First-principles data

Ca8As5Br [I-4] by r2SCAN+rVV10 => electron mass (in the ab plane) 2.2 m_e, electron mass (along c) 0.67 m_e
cubic GaP(110) grown on cubic SiGe(110), lattice match 2 by r2SCAN+rVV10 => work of separation 1.81 J/m², shortest distance across 2.30 Å, interface dipole -0.13 eV
sillimanite (Al2SiO5) [Pnma], B on Si's site by r2SCAN with HSE06 band edges (remark: further charges may be stable) => emission width at 300 K (electron capture at charge 0) 0.73 eV
U2Tl2S5 [Cmce] by r2SCAN+rVV10 shifted to the HSE06 gap => calculated onset above band gap 0.11 eV, onset of direct absorption at 10 per μm 2.55 eV, direct absorption at 589 nm 7.8 per μm, efficiency of an ideal solar cell 0.5 μm thick by direct absorption 24.0 %